DFT results

NiGe$_{2}$ (nickel germanide) (Fm-3m) | GAM | density of electronic states g(E) within roughly 0.2 eV on either side of the Fermi level: 0.354 states/eV per atom | mean Fermi velocity ⟨v$_{F}$⟩: 8.417 10⁵ m/s
CuAgHgSnSe2Te2 (C2), -0.8% biaxial strain in the (010) plane | PBEsol | density of electronic states g(E) within roughly 0.2 eV on either side of the Fermi level: 0.110 states/eV per atom | strain-induced change in total energy: 0.514 meV atom⁻¹ | mean in-plane stress σ$_{∥}$ (positive = tensile): -0.375 GPa